Calculations on Sm$_3$Er$_3$Tl$_2$ (Im$\bar{3}$m, no. 229) with a learned potential, quasi-harmonic to first order, on a structure that the potential relaxed and DFT didn't yield an α$_L$ (directional avg., 300 K, ML potential) of 14.3 ×10⁻⁶ K⁻¹, a mean linear thermal expansion coefficient from 300 to 1000 K predicted by a machine-learning potential of 14.4 ×10⁻⁶ K⁻¹, a Grüneisen γ (300 K, ML potential) of 1.46, a constant-volume temperature derivative of pressure at 300 K from a machine-learned force field of 2.18 MPa/K, an a-axis CTE at 300 K (MLIP) of 14.3 ×10⁻⁶ K⁻¹ and a MLIP-predicted axial thermal expansion coefficient α$_b$ at 300 K of 14.3 ×10⁻⁶ K⁻¹.
With PET-OMAD, quasi-harmonic to first order (on a structure that the potential relaxed and DFT didn't), we obtain for ZrGeSb (P4/nmm) an α$_L$ (directional avg., 300 K, ML potential) of 11.0 ×10⁻⁶ K⁻¹, a mean linear thermal expansion coefficient from 300 to 1000 K predicted by a machine-learning potential of 11.4 ×10⁻⁶ K⁻¹, a Grüneisen γ (300 K, ML potential) of 1.70, an a-axis CTE at 300 K (MLIP) of 13.1 ×10⁻⁶ K⁻¹, a MLIP-predicted axial thermal expansion coefficient α$_b$ at 300 K of 13.1 ×10⁻⁶ K⁻¹ and an axial thermal expansivity (1/c)(dc/dT) at 300 K from an ML potential of 6.7 ×10⁻⁶ K⁻¹.
Calculations on CaPd (Pm$\bar{3}$m, no. 221) with PET-OMAD, quasi-harmonic to first order, on a structure that the potential relaxed and DFT didn't yield an α$_L$ (directional avg., 300 K, ML potential) of 18.7 ×10⁻⁶ K⁻¹, a Grüneisen γ (300 K, ML potential) of 1.73, a constant-volume temperature derivative of pressure at 300 K from a machine-learned force field of 3.30 MPa/K, an a-axis CTE at 300 K (MLIP) of 18.7 ×10⁻⁶ K⁻¹, a MLIP-predicted axial thermal expansion coefficient α$_b$ at 300 K of 18.7 ×10⁻⁶ K⁻¹ and an axial thermal expansivity (1/c)(dc/dT) at 300 K from an ML potential of 18.7 ×10⁻⁶ K⁻¹.
With PET-OMAD, quasi-harmonic to first order, on a structure that the potential relaxed and DFT didn't, we obtain for BaRh$_2$Si$_2$ (I4/mmm, no. 139) an α$_L$ (directional avg., 300 K, ML potential) of 15.0 ×10⁻⁶ K⁻¹, a mean linear thermal expansion coefficient from 300 to 1000 K predicted by a machine-learning potential of 15.6 ×10⁻⁶ K⁻¹, a Grüneisen γ (300 K, ML potential) of 1.54, a constant-volume temperature derivative of pressure at 300 K from a machine-learned force field of 2.90 MPa/K, an a-axis CTE at 300 K (MLIP) of 14.1 ×10⁻⁶ K⁻¹ and a MLIP-predicted axial thermal expansion coefficient α$_b$ at 300 K of 14.1 ×10⁻⁶ K⁻¹.
With PET-OMAD, quasi-harmonic to first order (on a structure that the potential relaxed and DFT didn't), we obtain for SrTlIn (P63mc) an α$_L$ (directional avg., 300 K, ML potential) of 25.4 ×10⁻⁶ K⁻¹, a Grüneisen γ (300 K, ML potential) of 1.78, an a-axis CTE at 300 K (MLIP) of 17.8 ×10⁻⁶ K⁻¹, a MLIP-predicted axial thermal expansion coefficient α$_b$ at 300 K of 17.8 ×10⁻⁶ K⁻¹ and an axial thermal expansivity (1/c)(dc/dT) at 300 K from an ML potential of 40.6 ×10⁻⁶ K⁻¹.
Calculations on Li3Cu2SbO6 (C2/c) with a learned potential, quasi-harmonic to first order, on a structure that the potential relaxed and DFT didn't yield an α$_L$ (directional avg., 300 K, ML potential) of 16.9 ×10⁻⁶ K⁻¹, a mean linear thermal expansion coefficient from 300 to 1000 K predicted by a machine-learning potential of 18.9 ×10⁻⁶ K⁻¹, a Grüneisen γ (300 K, ML potential) of 1.40 and a constant-volume temperature derivative of pressure at 300 K from a machine-learned force field of 4.69 MPa/K.
Calculations on Tm$_2$Hg$_4$CdZn (P4/mmm, no. 123) with a learned potential, quasi-harmonic to first order, on a structure that the potential relaxed and DFT didn't yield an α$_L$ (directional avg., 300 K, ML potential) of 20.8 ×10⁻⁶ K⁻¹, a Grüneisen γ (300 K, ML potential) of 2.53, a constant-volume temperature derivative of pressure at 300 K from a machine-learned force field of 4.89 MPa/K, an a-axis CTE at 300 K (MLIP) of 21.3 ×10⁻⁶ K⁻¹, a MLIP-predicted axial thermal expansion coefficient α$_b$ at 300 K of 21.3 ×10⁻⁶ K⁻¹ and an axial thermal expansivity (1/c)(dc/dT) at 300 K from an ML potential of 19.9 ×10⁻⁶ K⁻¹.
Calculations on PaRh2In (Fm-3m) with PET-MAD, quasi-harmonic to first order, on a structure that the potential relaxed and DFT didn't yield an α$_L$ (directional avg., 300 K, ML potential) of 12.0 ×10⁻⁶ K⁻¹, a mean linear thermal expansion coefficient from 300 to 1000 K predicted by a machine-learning potential of 12.2 ×10⁻⁶ K⁻¹, a Grüneisen γ (300 K, ML potential) of 2.64, a constant-volume temperature derivative of pressure at 300 K from a machine-learned force field of 5.71 MPa/K, an a-axis CTE at 300 K (MLIP) of 12.0 ×10⁻⁶ K⁻¹ and a MLIP-predicted axial thermal expansion coefficient α$_b$ at 300 K of 12.0 ×10⁻⁶ K⁻¹.
Calculations on Pd$_2$CdIn$_3$ (Pmma, no. 51) with a learned potential, quasi-harmonic to first order, on a structure that the potential relaxed and DFT didn't yield an α$_L$ (directional avg., 300 K, ML potential) of 13.3 ×10⁻⁶ K⁻¹, a mean linear thermal expansion coefficient from 300 to 1000 K predicted by a machine-learning potential of 13.6 ×10⁻⁶ K⁻¹, a Grüneisen γ (300 K, ML potential) of 1.87, a constant-volume temperature derivative of pressure at 300 K from a machine-learned force field of 3.56 MPa/K, an a-axis CTE at 300 K (MLIP) of 13.3 ×10⁻⁶ K⁻¹ and a MLIP-predicted axial thermal expansion coefficient α$_b$ at 300 K of 13.5 ×10⁻⁶ K⁻¹.
With a learned potential, quasi-harmonic to first order, on a structure that the potential relaxed and DFT didn't, we obtain for NaHfZr2N4 (Cmmm) an α$_L$ (directional avg., 300 K, ML potential) of 7.8 ×10⁻⁶ K⁻¹, a mean linear thermal expansion coefficient from 300 to 1000 K predicted by a machine-learning potential of 9.0 ×10⁻⁶ K⁻¹, a Grüneisen γ (300 K, ML potential) of 1.84, a constant-volume temperature derivative of pressure at 300 K from a machine-learned force field of 4.95 MPa/K, an a-axis CTE at 300 K (MLIP) of 8.9 ×10⁻⁶ K⁻¹ and a MLIP-predicted axial thermal expansion coefficient α$_b$ at 300 K of 7.6 ×10⁻⁶ K⁻¹.
With a learned potential, quasi-harmonic to first order, on a structure that the potential relaxed and DFT didn't, we obtain for SmDyCuCoO$_6$ (R3, no. 146) an α$_L$ (directional avg., 300 K, ML potential) of 9.3 ×10⁻⁶ K⁻¹, a mean linear thermal expansion coefficient from 300 to 1000 K predicted by a machine-learning potential of 11.4 ×10⁻⁶ K⁻¹, a Grüneisen γ (300 K, ML potential) of 1.43, a constant-volume temperature derivative of pressure at 300 K from a machine-learned force field of 4.47 MPa/K, an a-axis CTE at 300 K (MLIP) of 6.8 ×10⁻⁶ K⁻¹ and a MLIP-predicted axial thermal expansion coefficient α$_b$ at 300 K of 6.8 ×10⁻⁶ K⁻¹.
Calculations on BaBiO$_2$I (Cmcm, no. 63) with PET-OMAD, quasi-harmonic to first order (on a structure that the potential relaxed and DFT didn't) yield an α$_L$ (directional avg., 300 K, ML potential) of 19.9 ×10⁻⁶ K⁻¹, an a-axis CTE at 300 K (MLIP) of 29.3 ×10⁻⁶ K⁻¹, a MLIP-predicted axial thermal expansion coefficient α$_b$ at 300 K of 10.4 ×10⁻⁶ K⁻¹ and an axial thermal expansivity (1/c)(dc/dT) at 300 K from an ML potential of 19.9 ×10⁻⁶ K⁻¹.
Calculations on Li$_4$MnRh$_6$P$_6$ (Im$\bar{3}$m, no. 229) with a learned potential, quasi-harmonic to first order, on a structure that the potential relaxed and DFT didn't yield an α$_L$ (directional avg., 300 K, ML potential) of 9.8 ×10⁻⁶ K⁻¹, a mean linear thermal expansion coefficient from 300 to 1000 K predicted by a machine-learning potential of 10.8 ×10⁻⁶ K⁻¹, a Grüneisen γ (300 K, ML potential) of 1.19, a constant-volume temperature derivative of pressure at 300 K from a machine-learned force field of 3.23 MPa/K, an a-axis CTE at 300 K (MLIP) of 9.8 ×10⁻⁶ K⁻¹ and a MLIP-predicted axial thermal expansion coefficient α$_b$ at 300 K of 9.8 ×10⁻⁶ K⁻¹.
With a learned potential, quasi-harmonic to first order, on a structure that the potential relaxed and DFT didn't, we obtain for Cu$_2$Ge$_2$SiAs$_4$ (I$\bar{4}$m2, no. 119) an α$_L$ (directional avg., 300 K, ML potential) of 4.8 ×10⁻⁶ K⁻¹, a mean linear thermal expansion coefficient from 300 to 1000 K predicted by a machine-learning potential of 5.4 ×10⁻⁶ K⁻¹, a Grüneisen γ (300 K, ML potential) of 0.61, a constant-volume temperature derivative of pressure at 300 K from a machine-learned force field of 1.11 MPa/K, an a-axis CTE at 300 K (MLIP) of 4.1 ×10⁻⁶ K⁻¹ and a MLIP-predicted axial thermal expansion coefficient α$_b$ at 300 K of 4.1 ×10⁻⁶ K⁻¹.
With PET-OMAD, quasi-harmonic to first order (on a structure that the potential relaxed and DFT didn't), we obtain for Hf$_2$BN (R$\bar{3}$m, no. 166) an α$_L$ (directional avg., 300 K, ML potential) of 6.4 ×10⁻⁶ K⁻¹, a mean linear thermal expansion coefficient from 300 to 1000 K predicted by a machine-learning potential of 7.6 ×10⁻⁶ K⁻¹, a Grüneisen γ (300 K, ML potential) of 1.47, an a-axis CTE at 300 K (MLIP) of 8.8 ×10⁻⁶ K⁻¹, a MLIP-predicted axial thermal expansion coefficient α$_b$ at 300 K of 8.8 ×10⁻⁶ K⁻¹ and an axial thermal expansivity (1/c)(dc/dT) at 300 K from an ML potential of 1.5 ×10⁻⁶ K⁻¹.
With a learned potential, quasi-harmonic to first order, on a structure that the potential relaxed and DFT didn't, we obtain for Ni2In3 (P-3m1) an α$_L$ (directional avg., 300 K, ML potential) of 13.9 ×10⁻⁶ K⁻¹, a mean linear thermal expansion coefficient from 300 to 1000 K predicted by a machine-learning potential of 14.3 ×10⁻⁶ K⁻¹, a Grüneisen γ (300 K, ML potential) of 1.95, a constant-volume temperature derivative of pressure at 300 K from a machine-learned force field of 4.43 MPa/K, an a-axis CTE at 300 K (MLIP) of 15.5 ×10⁻⁶ K⁻¹ and a MLIP-predicted axial thermal expansion coefficient α$_b$ at 300 K of 15.5 ×10⁻⁶ K⁻¹.
Calculations on LiCu$_2$Zn$_2$Ga (P$\bar{3}$m1, no. 164) with PET-OMAD, quasi-harmonic to first order, on a structure that the potential relaxed and DFT didn't yield an α$_L$ (directional avg., 300 K, ML potential) of 25.9 ×10⁻⁶ K⁻¹, an a-axis CTE at 300 K (MLIP) of 27.0 ×10⁻⁶ K⁻¹, a MLIP-predicted axial thermal expansion coefficient α$_b$ at 300 K of 27.0 ×10⁻⁶ K⁻¹ and an axial thermal expansivity (1/c)(dc/dT) at 300 K from an ML potential of 23.7 ×10⁻⁶ K⁻¹.